First-principles data

| crystal | space group | theory | result |
|---|---|---|---|
| Sr2NiHfS5 | Cmc21 | r²SCAN | cell volume 808.6 Å³; number of atoms in the cell 36 |
| CaZrP2O8 | No. 164 | HSE06 | cell volume 159.6 Å³; number of formula units Z 1 |
| LuAuSn | No. 186 | PBEsol | cell volume (Z = 2) 132.4 Å³ |
| InGaO2 | R3m | MACE-MPA-0+D3(BJ) (machine-learned potential) | cell volume (hexagonal axes, 12 atoms) 192.7 Å³ |